Simulation summary

According to DFT-PBEsol, Mg5ZnO6 [P-6m2] has a lowest q = 0 optical phonon frequency ν_opt (minus sign if imaginary) of 117.5 cm⁻¹, an average lattice thermal conductivity at 300 K of 29.11 W m⁻¹ K⁻¹, a basal-plane (⊥ c) lattice thermal conductivity at T = 300 K of 28.10 W m⁻¹ K⁻¹, a lattice thermal conductivity κL along c at 300 K of 31.14 W m⁻¹ K⁻¹ and an average lattice thermal conductivity of the isotopically pure crystal at 300 K of 30.30 W m⁻¹ K⁻¹.
According to r²SCAN with HSE06 band edges, a V_Sc center in spinel ZnSc2O4 has an emission linewidth at 300 K for electron capture by the -2 charge state of 0.65 eV.
According to DFT (r2SCAN), Ba2Zn2AsPO [Cm] (at 300 K) has a phonon frequency below which 50% of the heat is carried of 42 cm⁻¹ and a phonon frequency below which 90% of the heat is carried of 97 cm⁻¹.
At the DFT (r2SCAN) level, TiFeZn [I4mm] shows a reflectivity at 450 nm of 52 %, a reflectivity at 550 nm of 50 %, a reflectivity at 633 nm of 51 % and a reflectivity at 650 nm of 51 %.